Calculated properties

Compound & Space group & Method & Result \\
\hline
Al8 Hf1 Sc3 & P3m1 & PBEsol & volume of the unit cell (12 atoms) 210.2 Å³ \\
Nb3B2 & P4/mbm & PET-OMAD-S (machine-learned potential) & unit cell volume (Z = 2) 124.5 Å³ \\